Within MACE-MPA-0 (machine-learned potential), monoclinic W17O47 (P2/m) is found to have a cell volume (64 atoms) of 922.8 Å³.
trigonal AuPd2In (P-3m1) was studied in PET-MAD-S 1.6 (machine-learned potential), where its cell volume equals 69.05 Å³ and its number of atoms in the cell equals 4.
Within DFT-r2SCAN, tetragonal YGaO2S (P4mm) is found to have a cell volume (Z = 1) of 77.31 Å³.
orthorhombic Na5TaS4Cl2 (Amm2) was studied in r²SCAN+rVV10, where its cell volume equals 596.4 Å³ and its number of atoms in the cell equals 24.